Calculated properties

- barium lanthanum iron oxide (Ba₂LaFe₂O₇) (space group I4/mmm, no. 139): r²SCAN+U absorption of a small sphere in water (400 to 700 nm) 5.4 μm²/μm³, absorption of a small sphere in water (700 to 1350 nm) 10 μm²/μm³